| crystal | space group | functional | remark | result |
|---|---|---|---|---|
| monoclinic CsGaSnTe4 (cesium gallium tin telluride) | C2/c, monoclinic | r2SCAN+rVV10 | - | unit-cell volume 2463 Å³; number of formula units Z 8; volume per atom 43.98 Å³ |
| cubic Mn-Rh compound Mn3Rh | Pm-3m, cubic | HSE12 | doubtful: a missing or small moment may come from starting with too little spin, or none | unit cell volume 45.20 Å³; number of formula units Z 1 |